* WFeN2 in P6_3/mmc: r²SCAN μ_0M 0.00 T, lowest energy among non-FM spin configurations, referenced to FM -39 meV per magnetic atom
* IrNiBa2O6 in Fm-3m: r2SCAN+U μ_0M 0.00 T, lowest energy among non-FM spin configurations, referenced to FM -2 meV per magnetic atom
* chromous orthosilicate in Fddd: r2SCAN+U μ_0M 0.00 T
* gadolinium orthovanadate in I4_1/amd: r2SCAN+U μ_0M 0.00 T, lowest energy among non-FM spin configurations, referenced to FM -1 meV per magnetic atom
* CuAgCs2F6 in Fm-3m: r2SCAN+rVV10 μ_0M 0.00 T
* Cu7O8 in Immm: r²SCAN μ_0M 0.09 T, spin polarization ratio at the Fermi energy (absolute value) 8 %
* Cr5O8 in P-1: r²SCAN μ_0M 0.00 T, spin polarization ratio at the Fermi energy (absolute value) 0.0 %, lowest energy among non-FM spin configurations, referenced to FM -47 meV per magnetic atom
* VNiO3 in C2: r2SCAN+U μ_0M 0.71 T, lowest energy among non-FM spin configurations, referenced to FM 1 meV per magnetic atom
* picotpaulite (Fe2TlS3): r²SCAN μ_0M 0.00 T
* VTi2NaSe4 in P-3m1: r2SCAN+rVV10 μ_0M 0.00 T
* MgRu in Pm-3m: r²SCAN μ_0M 0.42 T, spin polarization ratio at the Fermi energy (absolute value) 70 %, lowest energy among non-FM spin configurations, referenced to FM 0.3 meV per magnetic atom
* FeTiSi in P-62m: r²SCAN μ_0M 0.14 T, spin polarization ratio at the Fermi energy (absolute value) 29 %
* Os2MnO6 in C2/m: r2SCAN+U (remark: the magnetic order is undecided) μ_0M 0.00 T
* iron sesquioxide in Cm: r2SCAN+U (remark: the magnetic order is undecided) μ_0M 0.52 T, lowest energy among non-FM spin configurations, referenced to FM -192.9 meV per magnetic atom; vs lab value: Fe2O3 (γ (maghemite)): saturation magnetisation = 0.547 T
* TaOsRb2O6 in Fm-3m: r²SCAN μ_0M 0.00 T, spin polarization ratio at the Fermi energy (absolute value) 0.0 %, lowest energy among non-FM spin configurations, referenced to FM -183.6 meV per magnetic atom
* cobaltous oxide in P6_3/mmc: r2SCAN+U μ_0M 0.00 T